Calculated properties

hexagonal NaBaP (space group P6̄2m) (element: Ba) was studied in r2SCAN+rVV10, harmonic, at constant volume, where its molar heat capacity at constant volume at 298 K (harmonic, r²SCAN) equals 71.7 J/(mol K).
tetragonal AgHgCdInS₄ (space group I4̄) was studied in r2SCAN+rVV10, harmonic, at constant volume, where its molar heat capacity at constant volume at 298 K (harmonic, r²SCAN) equals 185.6 J/(mol K).
Within r2SCAN+rVV10, harmonic, at constant volume, orthorhombic Tl₂GeTe₄ (space group Pnma) (element: Tl) is found to have a molar heat capacity at constant volume at 298 K (harmonic, r²SCAN) of 170.8 J/(mol K).
Within r2SCAN+rVV10, harmonic, at constant volume, orthorhombic Y₃Au₄Zn₂ (space group Amm2) is found to have a molar heat capacity at constant volume at 298 K (harmonic, r²SCAN) of 218.7 J/(mol K).
cubic Ca₃GeN (space group Pm3̄m) was studied in r2SCAN, harmonic, at constant volume, where its molar heat capacity at constant volume at 298 K (harmonic, r²SCAN) equals 113.5 J/(mol K).
In the lab, Au (phase not stated) shows a heat capacity of 25.4 J/(mol K) (293 K, listed as c_v). Within r2SCAN, harmonic, at constant volume, hcp Au (space group P63/mmc) is found to have a molar heat capacity at constant volume at 298 K (harmonic, r²SCAN) of 24.6 J/(mol K).
Within r2SCAN, harmonic, at constant volume, hexagonal GdNi₄B (space group P6/mmm) is found to have a molar heat capacity at constant volume at 298 K (harmonic, r²SCAN) of 131.4 J/(mol K).
Within r2SCAN, harmonic, at constant volume, CaIr2Si2 (space group Pnma) is found to have a molar heat capacity at constant volume at 298 K (harmonic, r²SCAN) of 111.5 J/(mol K).
Experimentally, Ag2S (P21/c) has a heat capacity of 18 cal/(mol K) (300 K, tabulated as Cv, said usable as Cp). orthorhombic Ag₂S (space group Cmcm) was studied in r2SCAN+rVV10, harmonic, at constant volume, where its molar heat capacity at constant volume at 298 K (harmonic, r²SCAN) equals 71.4 J/(mol K).
rhombohedral InS₉ (space group R3̄) was studied in r2SCAN, harmonic, at constant volume, where its molar heat capacity at constant volume at 298 K (harmonic, r²SCAN) equals 222 J/(mol K).
tetragonal Cu₃BSe₄ (space group I4̄2m) was studied in r2SCAN, harmonic, at constant volume, where its molar heat capacity at constant volume at 298 K (harmonic, r²SCAN) equals 180.0 J/(mol K).
Within r2SCAN, harmonic, at constant volume, orthorhombic Sr₃Au₈ (space group Immm) is found to have a molar heat capacity at constant volume at 298 K (harmonic, r²SCAN) of 271 J/(mol K).
rhombohedral Sr₈PtN₄ (space group R3̄m) was studied in r2SCAN+rVV10, harmonic, at constant volume, where its molar heat capacity at constant volume at 298 K (harmonic, r²SCAN) equals 299 J/(mol K).
Within r2SCAN+rVV10, harmonic, at constant volume, hexagonal SrIn₂As₂ (space group P6₃/mmc) is found to have a molar heat capacity at constant volume at 298 K (harmonic, r²SCAN) of 120.0 J/(mol K).
Within r2SCAN, harmonic, at constant volume, CaFeO3 (space group Pnma) is found to have a molar heat capacity at constant volume at 298 K (harmonic, r²SCAN) of 100.5 J/(mol K).
Within r2SCAN, harmonic, at constant volume, rhombohedral La₂Ni₃Rh (space group R3̄m) is found to have a molar heat capacity at constant volume at 298 K (harmonic, r²SCAN) of 144.6 J/(mol K).
AgTa2Te4 (space group Pm) was studied in r2SCAN+rVV10, harmonic, at constant volume, where its molar heat capacity at constant volume at 298 K (harmonic, r²SCAN) equals 168.7 J/(mol K).
Within r2SCAN, harmonic, at constant volume, scheelite-type ScVO4 (space group I41/a) is found to have a molar heat capacity at constant volume at 298 K (harmonic, r²SCAN) of 108.6 J/(mol K).
Within r2SCAN, harmonic, at constant volume, tetragonal Cu₈Si (space group I4/mmm) is found to have a molar heat capacity at constant volume at 298 K (harmonic, r²SCAN) of 210.6 J/(mol K).
Within r2SCAN+rVV10, harmonic, at constant volume, Ca2GeS4 (space group Pnma) is found to have a molar heat capacity at constant volume at 298 K (harmonic, r²SCAN) of 157.5 J/(mol K).
In the lab, Nb2N (phase not stated) shows a heat capacity of 16.13 cal/(mol K) (293 K). orthorhombic Nb₂N (space group Pnnm) was studied in r2SCAN, harmonic, at constant volume, where its molar heat capacity at constant volume at 298 K (harmonic, r²SCAN) equals 60.9 J/(mol K).
Within r2SCAN, harmonic, at constant volume, hexagonal KAu₅ (space group P6/mmm) is found to have a molar heat capacity at constant volume at 298 K (harmonic, r²SCAN) of 146.4 J/(mol K).
Within r2SCAN, harmonic, at constant volume, MgInF5 (space group C2/c) is found to have a molar heat capacity at constant volume at 298 K (harmonic, r²SCAN) of 145.6 J/(mol K).
monoclinic Ti₄Ge₃Si (space group P2₁/m) was studied in r2SCAN, harmonic, at constant volume, where its molar heat capacity at constant volume at 298 K (harmonic, r²SCAN) equals 178.4 J/(mol K).
orthorhombic CsAuTe (space group Pmma) was studied in r2SCAN, harmonic, at constant volume, where its molar heat capacity at constant volume at 298 K (harmonic, r²SCAN) equals 73.8 J/(mol K).
Within r2SCAN, harmonic, at constant volume, sulvanite-type Cu₃VTe₄ is found to have a molar heat capacity at constant volume at 298 K (harmonic, r²SCAN) of 189.6 J/(mol K).
rhombohedral Sr₄H₂O₃ (space group R3̄m) was studied in r2SCAN, harmonic, at constant volume, where its molar heat capacity at constant volume at 298 K (harmonic, r²SCAN) equals 172.8 J/(mol K).
Within r2SCAN, harmonic, at constant volume, trigonal KSr₂Ta₃O₉ (space group P3̄m1) is found to have a molar heat capacity at constant volume at 298 K (harmonic, r²SCAN) of 300 J/(mol K).
Within r2SCAN+rVV10, harmonic, at constant volume, orthorhombic KAgSe (space group Cmcm) (element: Ag) is found to have a molar heat capacity at constant volume at 298 K (harmonic, r²SCAN) of 72.6 J/(mol K).
rhombohedral Y₃Pd₄ (space group R3̄) was studied in r2SCAN, harmonic, at constant volume, where its molar heat capacity at constant volume at 298 K (harmonic, r²SCAN) equals 170.1 J/(mol K).
triclinic Co₁₃Pd₂ (space group P1̄) was studied in r2SCAN, harmonic, at constant volume, where its molar heat capacity at constant volume at 298 K (harmonic, r²SCAN) equals 346 J/(mol K).
ScCo3SiC (space group P6/mmm) was studied in r2SCAN, harmonic, at constant volume, where its molar heat capacity at constant volume at 298 K (harmonic, r²SCAN) equals 123.0 J/(mol K).